First-principles data

Formula & Symmetry & Theory & Remark & Result \\
\hline
Ba$_3$Zn$_3$Bi$_4$ & Pnma, #62 & r2SCAN & - & cell volume (Z = 4) 1325 Å³; volume per atom 33.12 Å³ \\
4H-SnS2 & P63mc & PBEsol+D3(BJ) & doubtful: it relaxed to a cell whose proportions differ from the given one's by over 8% & cell volume 126.9 Å³; number of atoms in the cell 6; volume per atom 21.15 Å³ \\
MnO6PuRh & C2/c, monoclinic & r2SCAN+U & - & cell volume (36 atoms) 412.2 Å³ \\
Sc$_2$ZrAuCu$_2$Al$_3$ & Amm2, #38 & HSE06 & - & cell volume 313.6 Å³; number of atoms in the cell 18 \\
Gd$_4$Ni$_3$C$_5$ & C2/m, #12 & r2SCAN & - & cell volume (24 atoms) 359.5 Å³ \\
LiZrAsO5 & C2/c & r2SCAN+rVV10 & - & cell volume 425.2 Å³; number of formula units Z 4 \\
Pb$_2$SbTe & P4/mmm, #123 & r2SCAN & - & cell volume 133.0 Å³; number of formula units Z 1 \\
In5SbSe9 & P31m & r2SCAN+D3(BJ) & - & cell volume 392.2 Å³; number of atoms in the cell 15 \\
ErMo$_2$Al$_3$Si & Fmm2, #42 & r2SCAN & - & cell volume 460.6 Å³; number of atoms in the cell 28; volume per atom 16.45 Å³ \\
lithium nitridovanadate & P$\bar{4}$3m, #215 & r2SCAN & - & cell volume (Z = 1) 109.6 Å³ \\
Mo3Al8 & C2/m & r2SCAN & - & cell volume 328.0 Å³; number of atoms in the cell 22 \\
Y$_3$ScAl$_4$ & P4/mmm, #123 & PET-OMat-S (machine-learned potential) & - & cell volume 178.6 Å³; number of formula units Z 1; volume per atom 22.32 Å³ \\